| Compound | Symmetry | Theory | Result |
|---|---|---|---|
| strontium tin zirconium oxide SrSnZr$_2$O$_6$ | Pmm2, No. 25 | MACE-MPA-0 (machine-learned potential) | unit cell volume (Z = 1) 150.3 Å³ |
| Zr4Hg | C2/m | DFT-PBEsol | unit cell volume 217.9 Å³; number of atoms in the cell 10 |